First-principles data

When BaPbSe2 (C2/c, no. 15) is calculated with r2SCAN meta-GGA, the unit cell volume (Z = 4) is 546.7 Å³.

We ran DFT (PBEsol) on Nb2TcAl (Fm-3m, no. 225) and found that its cell volume is 256.2 Å³ and its number of atoms in the cell is 16.

When CaCd2Sb2 (P-3m1, no. 164) is calculated with r2SCAN+rVV10, the conventional cell volume is 142.1 Å³ and the number of formula units Z is 1.

When Mg4Te3S (P-4m2, no. 115) is calculated with r2SCAN+rVV10, the unit cell volume is 241.9 Å³, the number of atoms in the cell is 8 and the volume per atom is 30.24 Å³.